[r2SCAN meta-GGA] tetragonal Sr2Pt4Ga3Sb (P-4m2, #115), 121Sb nuclear gamma resonance (NGR) spectrum: Sb IS vs. InSb = 1.47 mm/s, quadrupolar coupling constant at the Sb nucleus = 4.90 mm/s, antimony electric field gradient (V_zz) = -11.2 ×10²¹ V/m², η_Q(Sb) = 0.00
[HSE06 hybrid DFT] tetragonal Hf3PdNi2 (P4/mmm, #123): theoretical energy gap = 0.00 eV
[r2SCAN meta-GGA] orthorhombic tellurium dioxide (Ima2, #46): valence-band separation E_v1 − E_v2 = 0.08 eV
[r2SCAN+rVV10] tetragonal GaAlSb2 (P-4m2, #115): net spin moment = 0.00 μB/atom
[r2SCAN meta-GGA] orthorhombic Ir2HfSi (Pnma, #62): E_f = -0.98 eV/atom
[r2SCAN+rVV10 with HSE06 band edges] Sr4Se3S (P4/mmm), N on S's site, in the growth that favours it most: formation energy at the VBM for charge state +2 = 0.44 eV, formation energy at the VBM for charge state 0 = 1.66 eV, formation energy at the VBM for charge state -1 = 3.16 eV
[r2SCAN+rVV10] monoclinic La4IrPtI2 (P2/m, #10): E_f = -1.30 eV/atom
[r2SCAN meta-GGA] Ca5CAs2 (P21/c): calculated density = 2.94 g/cm^3, energy above the convex hull of competing phases = 41 meV per atom, crystal binding energy relative to isolated atoms = 3.86 eV/atom
[r2SCAN with HSE06 band edges] Ba2Ca(BO3)2 (C2/m), K on Ba's site (remark: further charges may be stable): (0/1-) defect level above the top of the valence band = 1.22 eV, (0/1-) defect level below the bottom of the conduction band = 4.68 eV
[r2SCAN meta-GGA] tetragonal ScCu2Au (I4/mmm, #139): perceptual lightness L* = 75, CIELAB a* = -2, CIE 1976 b* coordinate = 5, C* (CIELAB color) = 5
[r2SCAN meta-GGA] orthorhombic La2Ag3Au (Pmm2, #25): bulk resistivity times mean free path along the axis where the product is largest = 19.1 ×10⁻¹⁶ Ω m²
[r2SCAN+rVV10] tetragonal FrMnAs (P4/nmm, #129): average Bader volume of Fr = 41.5 Å^3, average Bader volume of Mn = 14.8 Å^3, average Bader volume of As = 33.0 Å^3
[r2SCAN meta-GGA] cubic HfAuIn (F-43m, #216): B/G = 2.10, longitudinal elastic wave velocity (v_l) = 4.09 km s⁻¹, shear wave velocity = 2.21 km s⁻¹, average sound velocity = 2.47 km s⁻¹, Debye temperature θ_D = 261 K, minimum lattice thermal conductivity = 0.60 W/mK
[r2SCAN+rVV10] monoclinic Pd5B2(100)/orthorhombic cadmium diphosphide (100) stack: minimum distance across the interface d_min = 2.30 Å, interface dipole = 0.18 eV
[r2SCAN meta-GGA] triclinic Rb2PdPtO4 (P1, #1): theoretical energy gap = 0.00 eV
[MS-B86bl] tetragonal Ti5Mo3 (P4/mmm, #123), ε_[001] = -0.75%, uniaxial: theoretical energy gap = 0.00 eV; vs measured: unstrained Ti0.625Mo0.375 (alloy, bcc, Im-3m): band gap 0 eV (a metal, no gap)
[r2SCAN meta-GGA] hexagonal niobium nitride (P-62m, #189): position of the reflectivity dip = 680 nm, dip reflectance = 42 %
[r2SCAN+rVV10 with HSE06 band edges] trigonal zirconium disulfide (0001)/tetragonal InGaSb2(112) [zincblende (110)] heterointerface: valence band offset E_v(ZrS2) − E_v(InGaSb2) = -1.48 eV, conduction band offset E_c(ZrS2) − E_c(InGaSb2) = 0.08 eV
[MACE-MPA-0 (machine-learned potential)] Co2ZrSi2 (I4/mmm): volume per atom = 13.6 A^3/atom
[r2SCAN+rVV10] Tl2SbCl5 (C2), 121Sb Mössbauer spectrum: Sb IS vs. InSb = -8.11 mm/s, quadrupolar coupling constant at the Sb nucleus = 3.84 mm/s, antimony electric field gradient (V_zz) = -8.75 ×10²¹ V/m², η_Q(Sb) = 0.23
[r2SCAN meta-GGA] tetragonal La4YMg (P4/mmm, #123): ω_p = 3.19 eV, root mean square (RMS) electron velocity on the Fermi surface = 4.01 ×10⁵ m/s, electrical resistivity times electron MFP = 20.2 ×10⁻¹⁶ Ω m², lowest Drude plasma frequency = 2.46 eV, ω_p,max = 3.50 eV, ρλ product along the best axis = 16.9 ×10⁻¹⁶ Ω m²
[r2SCAN meta-GGA] tetragonal MnFe (P4/mmm, #123): calculated density = 7.25 g/cm^3, energy above the convex hull of competing phases = 62 meV per atom, crystal binding energy relative to isolated atoms = 3.89 eV/atom, density of states at the Fermi energy = 0.42 per eV per atom
[HSE06 hybrid DFT] monoclinic Rb2ErTmSe4 (P2/m, #10) (remark: 4f levels left out): theoretical energy gap = 2.74 eV
[HSE06 hybrid DFT] monoclinic gallium oxide, lithium-carbon pair (Li_Ga–C_O) (remark: C_O–Li_Ga(-2) has rearranged away from the named sites; shallow levels aren't counted): lowest stable charge state q_min = -2 e